DFT results

Pr3SbO3 (space group C2/m, #12)
functional: r²SCAN+rVV10
remark: 4f moments left out
total magnetic moment per formula unit: 0.00 μB

TiGa2 (space group I4_1/amd, #141)
functional: DFT (r2SCAN)
total magnetic moment per formula unit: 0.00 μB

Bi3Ni2MnO3(PO4)3 (space group P-1, #2)
functional: r²SCAN+U
remark: the magnetic order is undecided
total magnetic moment per formula unit: 0.00 μB

Ba7SrCa8La8Bi8O48 (space group F222, #22)
functional: r²SCANh
total magnetic moment per formula unit: 0.00 μB

BaFe12O19 (space group P63/mmc)
functional: revPBE
total magnetic moment per formula unit: 20.00 μB

ScTi2N3 (space group C2/m, #12)
functional: DFT (r2SCAN)
total magnetic moment per formula unit: 0.00 μB

FrCuF3 (space group P4/mbm, #127)
functional: DFT (r2SCAN)
total magnetic moment per formula unit: 0.00 μB

FeZrF6 (space group C2/m, #12)
functional: DFT (r2SCAN)
total magnetic moment per formula unit: 0.00 μB

BaNbN2 (space group P4/nmm, #129)
functional: r²SCAN+rVV10
total magnetic moment per formula unit: 0.00 μB

Sc2Fe (space group P-1, #2)
functional: DFT (r2SCAN)
remark: the magnetic order is undecided
total magnetic moment per formula unit: 0.00 μB

NaLi2AlH6 (space group P-3, #147)
functional: DFT-PBEsol
total magnetic moment per formula unit: 0.00 μB

La3SmNi4 (space group Pm)
functional: DFT (r2SCAN)
remark: 4f moments left out
total magnetic moment per formula unit: 0.00 μB